r2SCAN run on NdSm2Tb5 (space group Pbam) finished: average Bader charge of Nd = 0.02 e, average Bader charge of Sm = 0.05 e, average Bader charge of Tb = -0.02 e
r2SCAN+U+rVV10 run on I4InMnTl (space group P21/m) finished: average Bader charge of Tl = 0.62 e, average Bader charge of Mn = 1.14 e, average Bader charge of In = 0.68 e, average Bader charge of I = -0.61 e
r2SCAN+rVV10 run on Ba4OSSe2 (space group Imma) finished: average Bader charge of Ba = 1.44 e, average Bader charge of O = -1.50 e, average Bader charge of Se = -1.41 e, average Bader charge of S = -1.44 e
r2SCAN run on AgCd2O6Te (space group P1) finished: average Bader charge of Ag = 1.05 e, average Bader charge of Cd = 1.35 e, average Bader charge of Te = 3.36 e, average Bader charge of O = -1.19 e
r2SCAN run on F8La2Sn (space group C2/m) finished: average Bader charge of La = 2.39 e, average Bader charge of Sn = 1.69 e, average Bader charge of F = -0.81 e
r2SCAN run on NSiY3 (space group Cmcm) finished: average Bader charge of Y = 1.46 e, average Bader charge of Si = -2.27 e, average Bader charge of N = -2.04 e
r2SCAN run on Mg2Pt2Y (space group I4/mmm) finished: average Bader charge of Y = 1.86 e, average Bader charge of Mg = 1.52 e, average Bader charge of Pt = -2.45 e
r2SCAN run on Y2GaAlC (space group P4/mmm) finished: average Bader charge of Y = 1.62 e, average Bader charge of Ga = -1.74 e, average Bader charge of Al = 1.40 e, average Bader charge of C = -2.89 e
r2SCAN run on IrLi4O6Rh (space group C2) finished: average Bader charge of Li = 0.91 e, average Bader charge of Rh = 1.41 e, average Bader charge of Ir = 1.86 e, average Bader charge of O = -1.15 e
r2SCAN+U run on CaCu3Co4O12 (space group Im-3) finished: average Bader charge of Ca = 1.61 e, average Bader charge of Cu = 1.36 e, average Bader charge of Co = 1.58 e, average Bader charge of O = -1.00 e
r2SCAN run on AgB3O5 (space group Pna21) finished: average Bader charge of Ag = 0.70 e, average Bader charge of B = 2.44 e, average Bader charge of O = -1.60 e
r2SCAN+U run on CrMn2O12P3 (space group C2/c) finished: average Bader charge of Mn = 1.96 e, average Bader charge of Cr = 2.00 e, average Bader charge of P = 3.90 e, average Bader charge of O = -1.47 e
r2SCAN run on Cu3GeSSe3 (space group Cm) finished: average Bader charge of Cu = 0.49 e, average Bader charge of Ge = 1.03 e, average Bader charge of Se = -0.58 e, average Bader charge of S = -0.78 e
r2SCAN run on LaAuSi2 (space group Cmcm) finished: average Bader charge of La = 1.54 e, average Bader charge of Au = -1.38 e, average Bader charge of Si = -0.08 e
r2SCAN run on AuSn2 (space group I4/mcm) finished: average Bader charge of Au = -0.82 e, average Bader charge of Sn = 0.41 e
r2SCAN run on Au2NbTa (space group Pmma) finished: average Bader charge of Ta = 0.48 e, average Bader charge of Nb = 0.59 e, average Bader charge of Au = -0.53 e
r2SCAN run on CdGeO5Pb (space group C2/c) finished: average Bader charge of Pb = 2.23 e, average Bader charge of Cd = 1.39 e, average Bader charge of Ge = 2.44 e, average Bader charge of O = -1.21 e
r2SCAN+rVV10 run on Br7K (space group Cmcm) finished: average Bader charge of K = 0.86 e, average Bader charge of Br = -0.12 e
r2SCAN run on Cl2N2O4PdRb2 (space group Cmce) finished: average Bader charge of Rb = 0.90 e, average Bader charge of Pd = 0.75 e, average Bader charge of N = 0.49 e, average Bader charge of Cl = -0.61 e, average Bader charge of O = -0.58 e
r2SCAN run on Ir8Ni2V (space group C2/m) finished: average Bader charge of V = 1.38 e, average Bader charge of Ni = 0.28 e, average Bader charge of Ir = -0.24 e
r2SCAN+rVV10 run on C20H25NO5 (space group P1) finished: average Bader charge of C = 0.29 e, average Bader charge of H = 0.03 e, average Bader charge of O = -1.11 e, average Bader charge of N = -1.08 e
r2SCAN run on BiO9SmW2 (space group Pnma) finished: average Bader charge of Sm = 2.33 e, average Bader charge of Bi = 1.99 e, average Bader charge of W = 3.07 e, average Bader charge of O = -1.16 e
r2SCAN run on AgAuIn (space group I4mm) finished: average Bader charge of Ag = -0.02 e, average Bader charge of Au = -0.63 e, average Bader charge of In = 0.65 e
r2SCAN run on Ni5RhSe8 (space group F-43m) finished: average Bader charge of Ni = 0.47 e, average Bader charge of Rh = 0.14 e, average Bader charge of Se = -0.31 e